Q: What does r2SCAN+U+rVV10, by a search for non-collinear orders give for Cu3 O10 Re2 (P-1)?
A: The net moment with spins free to turn is 0.00 μB per formula unit.